YRhP (P-6m2); DFT-r2SCAN; reflectance (450 nm): 47 %; reflectance (550 nm): 53 %; reflectance (633 nm): 59 %; reflectance (650 nm): 60 %
HfNbMo14 (Cmmm); DFT-r2SCAN; reflectance (450 nm): 59 %; reflectance (550 nm): 60 %; reflectance (633 nm): 61 %; reflectance (650 nm): 61 %
Sr3Au2Sn7 (P2/m); DFT-r2SCAN; reflectance (450 nm): 54 %; reflectance (550 nm): 59 %; reflectance (633 nm): 63 %; reflectance (650 nm): 64 %
La5Au4Ga (P4/mmm); DFT-r2SCAN; reflectance (450 nm): 52 %; reflectance (550 nm): 63 %; reflectance (633 nm): 61 %; reflectance (650 nm): 60 %